Computed values

Crystal & Symmetry & Functional & Cell volume V [Å³] & Number of formula units Z & Volume per atom [Å³] \\
\hline
Y$_{4}$Ti$_{4}$Si$_{3}$Ge & No. 107 & PBEsol & 481.2 & 2 & 20.05 \\